First-principles data

Crystal; Space group; System; Method; Remark; min. stable charge state [e]
monoclinic HfO₂; -; F in an interstitial position complexed with a Ca substitutional on Hf; HSE06; "Ca_Hf–F_i can rearrange into a lower defect; shallow levels aren't counted"; -3
zinc-blende GaSb; F-43m; Ga on Sb's site; HSE06; shallow levels aren't counted; -2
ordered Hf₀.₅Zr₀.₅O₂; Pc; Y substitutional on Hf complexed with a Ta substitutional on Hf, ordered arrangement of the alloy atoms; HSE06; "some electrons of Ta_Hf–Y_Hf(-5) may be the host's own; Ta_Hf–Y_Hf(-5) may not be converged; shallow levels aren't counted"; -5
monoclinic ZrO₂; -; F in an interstitial position; HSE06; "F_i can rearrange into a lower defect; shallow levels aren't counted"; -1
alpha-quartz SiO2; P3221; interstitial Li; HSE06; "the host may rearrange around Li_i(-1); shallow levels aren't counted"; -1
HfSiO4; I41/amd; B on Si's site next to Si on Hf's site; HSE06; shallow levels aren't counted; -3
corundum (Al₂O₃); -; Y substitutional on Al complexed with a La substitutional on Al; HSE06; "some electrons of La_Al–Y_Al(-2) may be the host's own; shallow levels aren't counted"; -2